HSE12s predicts that VCuAu$_{2}$ (I$\bar{4}$m2) (remark: not the ground state; doubtful) has a cell volume V of 130.1 Å³ and a number of atoms in the cell of 8. SOGGA11 predicts that BaSrAu$_{4}$Al$_{2}$Sn$_{2}$ (Imma) has a unit cell volume of 972.1 Å³, a number of formula units Z of 4 and a volume per atom of 24.30 Å³. r²SCAN predicts that W3Au (Pm-3n) has a cell volume (8 atoms) of 128.2 Å³. r2SCAN+rVV10 gives Ca$_{2}$Zn$_{2}$P$_{2}$Te (R3m) a cell volume V (hexagonal axes, Z = 3) of 491.2 Å³. GGA-PBEsol predicts that CoNiAl$_{4}$O$_{8}$ (F$\bar{4}$3m) (remark: not the ground state) has a unit cell volume of 527.4 Å³ and a number of atoms in the cell of 56. RPBE gives rock-salt RbH (Fm-3m) a volume of the unit cell of 241.7 Å³ and a number of formula units Z of 4. r²SCAN predicts that B2 IrGa has a volume of the unit cell of 27.72 Å³, a number of atoms in the cell of 2 and a volume per atom of 13.86 Å³. LDA gives Cd3Hg2ZnS6 (P3m1) a unit cell volume of 280.7 Å³ and a number of atoms in the cell of 12. optB88-vdW gives FeCo3 (Pm-3m) a volume of the unit cell of 44.18 Å³ and a number of formula units Z of 1. LDA gives In$_{2}$Al$_{3}$AsBi$_{4}$ (R3m) a volume of the unit cell (hexagonal axes, Z = 3) of 936.9 Å³ and a volume per atom of 31.23 Å³. r2SCAN+rVV10 predicts that Mg$_{10}$Sb$_{2}$Te$_{7}$ (R$\bar{3}$m) has a unit-cell volume (hexagonal axes, Z = 3) of 1488 Å³. r²SCAN predicts that Ni$_{2}$CuGa$_{4}$ (I4/mmm) has a unit cell volume of 189.9 Å³ and a number of formula units Z of 2. LDA gives Ge$_{4}$SSe$_{2}$Te (Pm) a volume of the unit cell (8 atoms) of 179.9 Å³. GGA-PBEsol gives TaAs (Fdd2) a cell volume (16 atoms) of 273.2 Å³. OFR2 predicts that A15 Nb$_{3}$Au has a volume of the unit cell of 139.2 Å³, a number of formula units Z of 2 and a volume per atom of 17.40 Å³. PET-OMat-S (machine-learned potential) predicts that La$_{3}$GdIn$_{4}$ (P4/mmm) has a unit-cell volume of 241.3 Å³, a number of formula units Z of 1 and a volume per atom of 30.16 Å³.